Calculations on a film of Cd on a-HfSiO4 with r²SCAN (remark: a learned potential made the glass) yield a workfunction of the detached gate metal of 3.83 eV and a rigid work of separation of 0.290 J/m².
With r²SCAN, we obtain for Cu2ZnGe2 (space group P-3m1) a density ρ of 6.91 g/cm^3, an energy above the convex hull of competing phases of 234 meV/atom, an E_coh per atom of 3.22 eV/atom and a Fermi-level density of states of 0.27 per eV per atom.